{"compound": "Au3Cs2H6", "space_group": "C2/m", "method": "DFT-r2SCAN", "energy above hull [meV/atom]": 48, "cohesive energy [eV/atom]": 2.52, "states at Fermi level [per eV per atom]": 0.04, "unenhanced Sommerfeld coefficient [mJ/(mol K²)]": 1.1, "density [g/cm³]": 6.19, "formation energy with spin-orbit coupling [eV/atom]": -0.195}